Computed values

HSE06 hybrid DFT gives monoclinic NiZr2S4 [Cm, No. 8] a mean distance from Zr to its 7 nearest neighbours of 2.620 Å.